Calculated properties

| Formula | Symmetry | Method | Remark | Result |
|---|---|---|---|---|
| Ti6InAl | P-6m2 | r2SCAN meta-GGA | - | absorptive part ε2 of the interband dielectric function averaged from 800 to 2500 nm 48 |
| hexagonal Nd(0001)/rhombohedral RbYS₂(10-14) | - | r2SCAN+rVV10 | this method failed a lab check: work of separation | ideal work of separation 0.86 J/m² |